{"formula": "Ru3Ta2Sc", "sg": "P4/mmm, tetragonal", "xc": "r²SCAN", "ΔE_hull [meV per atom]": 26, "cohesive energy (E_coh) [eV atom⁻¹]": 7.04, "electronic density of states at the Fermi level N(EF) [per eV per atom]": 0.43, "unenhanced Sommerfeld coefficient γ [mJ/(mol K²)]": 6.00, "mass density [g/cc]": 12.35, "formation energy with SOC [eV atom⁻¹]": -0.576}